{"compound": "Na4BaBr6", "space_group": "Cmcm", "method": "r2SCAN+rVV10", "main component V_zz of the EFG tensor at Ba [×10²¹ V/m²]": 4.57, "EFG asymmetry parameter η at the Ba site": 0.74, "modulus of the barium nuclear quadrupole coupling e²Qq/h [MHz]": 26.1, "highest nuclear quadrupole resonance frequency of barium [MHz]": 14.2}
{"compound": "SbSeF", "space_group": "P3m1", "method": "r2SCAN+rVV10", "main component V_zz of the EFG tensor at Sb [×10²¹ V/m²]": -14.8, "EFG asymmetry parameter η at the Sb site": 0.00, "modulus of the antimony nuclear quadrupole coupling e²Qq/h [MHz]": 195, "highest nuclear quadrupole resonance frequency of antimony [MHz]": 58.5, "main component V_zz of the EFG tensor at Se [×10²¹ V/m²]": -9.80, "EFG asymmetry parameter η at the Se site": 0.00}
{"compound": "La3Ni2As2N3", "space_group": "#139", "method": "r2SCAN", "main component V_zz of the EFG tensor at Ni [×10²¹ V/m²]": 0.35, "EFG asymmetry parameter η at the Ni site": 0.00, "modulus of the nickel nuclear quadrupole coupling e²Qq/h [MHz]": 1.36, "highest nuclear quadrupole resonance frequency of nickel [MHz]": 0.680, "main component V_zz of the EFG tensor at As [×10²¹ V/m²]": 13.7, "EFG asymmetry parameter η at the As site": 0.00}
{"compound": "Cu2ZnSnSe3S", "space_group": "#8", "method": "r2SCAN", "main component V_zz of the EFG tensor at Cu [×10²¹ V/m²]": -1.71, "EFG asymmetry parameter η at the Cu site": 0.51, "modulus of the copper nuclear quadrupole coupling e²Qq/h [MHz]": 9.11, "highest nuclear quadrupole resonance frequency of copper [MHz]": 4.74, "main component V_zz of the EFG tensor at Zn [×10²¹ V/m²]": -0.80, "EFG asymmetry parameter η at the Zn site": 0.08}
{"compound": "Rh2ZnIn", "space_group": "#123", "method": "r2SCAN", "main component V_zz of the EFG tensor at Zn [×10²¹ V/m²]": 0.43, "EFG asymmetry parameter η at the Zn site": 0.00, "modulus of the zinc nuclear quadrupole coupling e²Qq/h [MHz]": 1.27, "highest nuclear quadrupole resonance frequency of zinc [MHz]": 0.380, "main component V_zz of the EFG tensor at In [×10²¹ V/m²]": -0.59, "EFG asymmetry parameter η at the In site": 0.00}
{"compound": "Ag2AsTeS4", "space_group": "#1", "method": "r2SCAN+rVV10", "main component V_zz of the EFG tensor at As [×10²¹ V/m²]": -20.5, "EFG asymmetry parameter η at the As site": 0.50, "modulus of the arsenic nuclear quadrupole coupling e²Qq/h [MHz]": 154, "highest nuclear quadrupole resonance frequency of arsenic [MHz]": 80.2, "main component V_zz of the EFG tensor at Te [×10²¹ V/m²]": -61.5, "EFG asymmetry parameter η at the Te site": 0.55}
{"compound": "Cs2RbPuO5", "space_group": "Immm", "method": "r2SCAN+U", "main component V_zz of the EFG tensor at Cs [×10²¹ V/m²]": -15.4, "EFG asymmetry parameter η at the Cs site": 0.01, "modulus of the cesium nuclear quadrupole coupling e²Qq/h [MHz]": 1.27, "highest nuclear quadrupole resonance frequency of cesium [MHz]": 0.273, "main component V_zz of the EFG tensor at Rb [×10²¹ V/m²]": 7.93, "EFG asymmetry parameter η at the Rb site": 0.24}
{"compound": "Cs2RbCu2F7", "space_group": "I4/mmm", "method": "r2SCAN+U", "main component V_zz of the EFG tensor at Cs [×10²¹ V/m²]": 1.84, "EFG asymmetry parameter η at the Cs site": 0.00, "modulus of the cesium nuclear quadrupole coupling e²Qq/h [MHz]": 0.152, "highest nuclear quadrupole resonance frequency of cesium [MHz]": 0.033, "main component V_zz of the EFG tensor at Rb [×10²¹ V/m²]": -0.33, "EFG asymmetry parameter η at the Rb site": 0.00}
{"compound": "C6H6O2S", "space_group": "P21/c", "method": "r2SCAN+rVV10", "main component V_zz of the EFG tensor at S [×10²¹ V/m²]": -17.9, "EFG asymmetry parameter η at the S site": 0.89, "modulus of the sulfur nuclear quadrupole coupling e²Qq/h [MHz]": 30.0, "highest nuclear quadrupole resonance frequency of sulfur [MHz]": 16.9}
{"compound": "TiCrAg", "space_group": "P4/nmm", "method": "r2SCAN", "main component V_zz of the EFG tensor at Ti [×10²¹ V/m²]": 0.41, "EFG asymmetry parameter η at the Ti site": 0.00, "modulus of the titanium nuclear quadrupole coupling e²Qq/h [MHz]": 2.45, "highest nuclear quadrupole resonance frequency of titanium [MHz]": 0.525, "main component V_zz of the EFG tensor at Cr [×10²¹ V/m²]": 0.54, "EFG asymmetry parameter η at the Cr site": 0.00}
{"compound": "Cd2OS", "space_group": "#156", "method": "r2SCAN", "main component V_zz of the EFG tensor at O [×10²¹ V/m²]": -1.83, "EFG asymmetry parameter η at the O site": 0.00, "modulus of the oxygen nuclear quadrupole coupling e²Qq/h [MHz]": 1.13, "highest nuclear quadrupole resonance frequency of oxygen [MHz]": 0.340, "main component V_zz of the EFG tensor at S [×10²¹ V/m²]": 5.50, "EFG asymmetry parameter η at the S site": 0.00}
{"compound": "CsDyZnTe3", "space_group": "#63", "method": "r2SCAN+rVV10", "main component V_zz of the EFG tensor at Cs [×10²¹ V/m²]": 3.66, "EFG asymmetry parameter η at the Cs site": 0.40, "modulus of the cesium nuclear quadrupole coupling e²Qq/h [MHz]": 0.303, "highest nuclear quadrupole resonance frequency of cesium [MHz]": 0.064, "main component V_zz of the EFG tensor at Zn [×10²¹ V/m²]": -2.69, "EFG asymmetry parameter η at the Zn site": 0.54}
{"compound": "SrLa3Al2", "space_group": "#26", "method": "r2SCAN", "main component V_zz of the EFG tensor at Sr [×10²¹ V/m²]": 3.31, "EFG asymmetry parameter η at the Sr site": 0.27, "modulus of the strontium nuclear quadrupole coupling e²Qq/h [MHz]": 24.4, "highest nuclear quadrupole resonance frequency of strontium [MHz]": 4.04}
{"compound": "LiCSO3F3 (lithium triflate)", "space_group": "#14", "method": "r2SCAN+rVV10", "main component V_zz of the EFG tensor at Li [×10²¹ V/m²]": -0.068, "EFG asymmetry parameter η at the Li site": 0.79, "modulus of the lithium nuclear quadrupole coupling e²Qq/h [MHz]": 0.066, "highest nuclear quadrupole resonance frequency of lithium [MHz]": 0.036, "main component V_zz of the EFG tensor at C [×10²¹ V/m²]": -3.17, "EFG asymmetry parameter η at the C site": 0.04}
{"compound": "MgAuZn2", "space_group": "#63", "method": "r2SCAN", "main component V_zz of the EFG tensor at Mg [×10²¹ V/m²]": 2.22, "EFG asymmetry parameter η at the Mg site": 0.63, "modulus of the magnesium nuclear quadrupole coupling e²Qq/h [MHz]": 10.7, "highest nuclear quadrupole resonance frequency of magnesium [MHz]": 3.00, "main component V_zz of the EFG tensor at Zn [×10²¹ V/m²]": -3.20, "EFG asymmetry parameter η at the Zn site": 0.83}
{"compound": "CaAl2Ge2O8", "space_group": "#147", "method": "r2SCAN", "main component V_zz of the EFG tensor at Ca [×10²¹ V/m²]": -0.49, "EFG asymmetry parameter η at the Ca site": 0.00, "modulus of the calcium nuclear quadrupole coupling e²Qq/h [MHz]": 0.488, "highest nuclear quadrupole resonance frequency of calcium [MHz]": 0.105, "main component V_zz of the EFG tensor at Al [×10²¹ V/m²]": -0.66, "EFG asymmetry parameter η at the Al site": 0.00}
{"compound": "MgIr2Zn3Ge2", "space_group": "#156", "method": "r2SCAN", "main component V_zz of the EFG tensor at Mg [×10²¹ V/m²]": -0.79, "EFG asymmetry parameter η at the Mg site": 0.00, "modulus of the magnesium nuclear quadrupole coupling e²Qq/h [MHz]": 3.80, "highest nuclear quadrupole resonance frequency of magnesium [MHz]": 1.14}
{"compound": "SrAg4Sn2", "space_group": "#136", "method": "r2SCAN", "main component V_zz of the EFG tensor at Sr [×10²¹ V/m²]": -1.41, "EFG asymmetry parameter η at the Sr site": 0.77, "modulus of the strontium nuclear quadrupole coupling e²Qq/h [MHz]": 10.4, "highest nuclear quadrupole resonance frequency of strontium [MHz]": 1.65, "main component V_zz of the EFG tensor at Ag [×10²¹ V/m²]": 2.14, "EFG asymmetry parameter η at the Ag site": 0.62}
{"compound": "LiNpO2(PO4)", "space_group": "#2", "method": "r2SCAN+U", "main component V_zz of the EFG tensor at Li [×10²¹ V/m²]": 0.074, "EFG asymmetry parameter η at the Li site": 0.97, "modulus of the lithium nuclear quadrupole coupling e²Qq/h [MHz]": 0.072, "highest nuclear quadrupole resonance frequency of lithium [MHz]": 0.041, "main component V_zz of the EFG tensor at P [×10²¹ V/m²]": -0.42, "EFG asymmetry parameter η at the P site": 0.63}
{"compound": "Ti3ZnC", "space_group": "#221", "method": "r2SCAN", "main component V_zz of the EFG tensor at Ti [×10²¹ V/m²]": -12.6, "EFG asymmetry parameter η at the Ti site": 0.00, "modulus of the titanium nuclear quadrupole coupling e²Qq/h [MHz]": 75.3, "highest nuclear quadrupole resonance frequency of titanium [MHz]": 16.1, "main component V_zz of the EFG tensor at Zn [×10²¹ V/m²]": 0.00, "main component V_zz of the EFG tensor at C [×10²¹ V/m²]": 0.00}
{"compound": "Eu2SnBr6", "space_group": "#166", "method": "r2SCAN+rVV10", "main component V_zz of the EFG tensor at Eu [×10²¹ V/m²]": 4.37, "EFG asymmetry parameter η at the Eu site": 0.00, "modulus of the europium nuclear quadrupole coupling e²Qq/h [MHz]": 95.5, "highest nuclear quadrupole resonance frequency of europium [MHz]": 28.6, "main component V_zz of the EFG tensor at Sn [×10²¹ V/m²]": 1.89, "EFG asymmetry parameter η at the Sn site": 0.00}
{"compound": "YCuBC", "space_group": "#129", "method": "r2SCAN", "main component V_zz of the EFG tensor at B [×10²¹ V/m²]": -2.21, "EFG asymmetry parameter η at the B site": 0.00, "modulus of the boron nuclear quadrupole coupling e²Qq/h [MHz]": 2.17, "highest nuclear quadrupole resonance frequency of boron [MHz]": 1.08, "main component V_zz of the EFG tensor at C [×10²¹ V/m²]": -3.41, "EFG asymmetry parameter η at the C site": 0.00}
{"compound": "Ca2Zn3In5", "space_group": "#72", "method": "r2SCAN", "main component V_zz of the EFG tensor at Ca [×10²¹ V/m²]": 1.03, "EFG asymmetry parameter η at the Ca site": 0.15, "modulus of the calcium nuclear quadrupole coupling e²Qq/h [MHz]": 1.02, "highest nuclear quadrupole resonance frequency of calcium [MHz]": 0.218}
{"compound": "Er6CoTe2", "space_group": "#38", "method": "r2SCAN+rVV10", "main component V_zz of the EFG tensor at Co [×10²¹ V/m²]": 5.44, "EFG asymmetry parameter η at the Co site": 0.56, "modulus of the cobalt nuclear quadrupole coupling e²Qq/h [MHz]": 55.3, "highest nuclear quadrupole resonance frequency of cobalt [MHz]": 11.5, "main component V_zz of the EFG tensor at Te [×10²¹ V/m²]": -9.96, "EFG asymmetry parameter η at the Te site": 0.20}
{"compound": "Co3Ga2Al", "space_group": "P4/mmm", "method": "r2SCAN", "main component V_zz of the EFG tensor at Ga [×10²¹ V/m²]": 0.12, "EFG asymmetry parameter η at the Ga site": 0.00, "modulus of the gallium nuclear quadrupole coupling e²Qq/h [MHz]": 0.491, "highest nuclear quadrupole resonance frequency of gallium [MHz]": 0.245, "main component V_zz of the EFG tensor at Al [×10²¹ V/m²]": 0.58, "EFG asymmetry parameter η at the Al site": 0.00}
{"compound": "Na2AgCdCl5", "space_group": "#36", "method": "r2SCAN+rVV10", "main component V_zz of the EFG tensor at Ag [×10²¹ V/m²]": -7.53, "EFG asymmetry parameter η at the Ag site": 0.22, "main component V_zz of the EFG tensor at Cd [×10²¹ V/m²]": -6.37, "EFG asymmetry parameter η at the Cd site": 0.22}
{"compound": "LaMg4Ga2", "space_group": "#136", "method": "r2SCAN", "main component V_zz of the EFG tensor at La [×10²¹ V/m²]": -0.86, "EFG asymmetry parameter η at the La site": 0.95, "modulus of the lanthanum nuclear quadrupole coupling e²Qq/h [MHz]": 4.29, "highest nuclear quadrupole resonance frequency of lanthanum [MHz]": 0.829, "main component V_zz of the EFG tensor at Mg [×10²¹ V/m²]": 0.57, "EFG asymmetry parameter η at the Mg site": 0.56}
{"compound": "Sr4Th3PuN8", "space_group": "#166", "method": "r2SCAN", "main component V_zz of the EFG tensor at Th [×10²¹ V/m²]": 39.9, "EFG asymmetry parameter η at the Th site": 0.17, "modulus of the thorium nuclear quadrupole coupling e²Qq/h [MHz]": 3003, "highest nuclear quadrupole resonance frequency of thorium [MHz]": 896}
{"compound": "FrVCl3", "space_group": "P63/mmc", "method": "r2SCAN+U+rVV10", "main component V_zz of the EFG tensor at Cl [×10²¹ V/m²]": -6.25, "EFG asymmetry parameter η at the Cl site": 0.47, "modulus of the chlorine nuclear quadrupole coupling e²Qq/h [MHz]": 12.3, "highest nuclear quadrupole resonance frequency of chlorine [MHz]": 6.39}
{"compound": "NiMnVS4", "space_group": "#74", "method": "r2SCAN", "main component V_zz of the EFG tensor at Ni [×10²¹ V/m²]": 0.60, "EFG asymmetry parameter η at the Ni site": 0.08, "modulus of the nickel nuclear quadrupole coupling e²Qq/h [MHz]": 2.37, "highest nuclear quadrupole resonance frequency of nickel [MHz]": 1.18, "main component V_zz of the EFG tensor at Mn [×10²¹ V/m²]": 0.95, "EFG asymmetry parameter η at the Mn site": 0.34}
{"compound": "LaRhTe", "space_group": "P63/mmc", "method": "r2SCAN", "main component V_zz of the EFG tensor at Te [×10²¹ V/m²]": -14.4, "EFG asymmetry parameter η at the Te site": 0.00}
{"compound": "LaGaGe2", "space_group": "P-3m1", "method": "r2SCAN", "main component V_zz of the EFG tensor at La [×10²¹ V/m²]": 0.59, "EFG asymmetry parameter η at the La site": 0.00, "modulus of the lanthanum nuclear quadrupole coupling e²Qq/h [MHz]": 2.94, "highest nuclear quadrupole resonance frequency of lanthanum [MHz]": 0.629, "main component V_zz of the EFG tensor at Ga [×10²¹ V/m²]": -1.68, "EFG asymmetry parameter η at the Ga site": 0.00}